C₁₈H₃₂N₄O₄ [P-1, triclinic]
functional: HSE
theoretical direct band gap: 6.07 eV
theoretical Eg (with SOC): 5.98 eV

Cs₄RbNp₃O₁₂ [I4/mmm, tetragonal]
functional: r²SCAN+U
absolute value of the nuclear quadrupole coupling constant of rubidium: 0.962 MHz
highest pure quadrupole resonance frequency of rubidium: 0.481 MHz

Ba2Pd3CuGa4 [P-4m2]
functional: r²SCAN
N(EF): 0.50 per eV per atom

CaFeBiHfO₆ [R3, rhombohedral]
functional: GGA-PBEsol
remark: not the ground state
elastic stiffness c33: 154.7 GPa
elastic stiffness c44: 46.92 GPa
maximum phonon frequency at Γ (simulation cell): 640.3 cm⁻¹
largest on-site spin moment: 3.826 μB
alloy formation enthalpy from the R3 parent compounds CaBi₂HfO₆ and CaFe₂HfO₆: 34.44 meV per atom
Hill-averaged Poisson ratio: 0.350

SrInAl [C2/m, monoclinic]
functional: r²SCAN
C_abs/V of a small sphere in water (400–700 nm): 11 μm²/μm³
C_abs/V of a small sphere in water (700–1350 nm): 3.8 μm²/μm³

Y₃AgSiSe₇ [P6₃, hexagonal]
functional: r²SCAN shifted to the HSE06 gap
ordinary index no at 589 nm (E ⊥ c): 3.03
refractive index for 589 nm light polarised parallel to the c-axis: 2.96

Y₄Cu₂AgAl [R-3m, rhombohedral]
functional: r²SCAN
lightness (L*): 73
redness (a*): 0.00
CIELAB b*: 5
chroma in the CIE L*a*b* colour space: 5

Ca₁₂Sn₃SiO₄ [Im-3m, cubic]
functional: r²SCAN
alloy formation enthalpy from the Pm-3m parent compounds Ca₃SnO and Ca₃SiO: 2.659 meV per atom

Ni₃Sb₄O₆F₆ [I-43m, cubic]
functional: r²SCAN+U and HSE06
remark: has imaginary modes
ion-clamped dielectric constant: 3.46
ionic dielectric constant: 7.05
index of refraction (n): 1.86
birefringence δ: 0.000
sub-bandgap reflectance: 0.090
optical polarizability: 28.6 Å³ per formula unit

Rb₂PaOCl₅ [I4mm, tetragonal]
functional: r²SCAN+rVV10
m* of holes parallel to the (001) plane: 12 m_0
hole effective mass along the c axis: 5.3 m_0

Ca₂Au₆Ga [P-3m1, trigonal]
functional: r²SCAN
hyperbolic spectral bandwidth Δ(ħω): 0.00 eV
average interband dielectric loss factor ε″ over the 800–2500 nm band: 45

V4WCr [P4/mmm]
functional: SevenNet-l3i5 (machine-learned potential)
remark: doubtful: the cell is unstable against strain in DFT
Hill shear modulus: 53.07 GPa
Hill-averaged Young's modulus: 148.3 GPa
elastic stiffness c11: 315.1 GPa
elastic stiffness c12: 200.2 GPa
elastic stiffness c13: 196.7 GPa
elastic stiffness c33: 342.9 GPa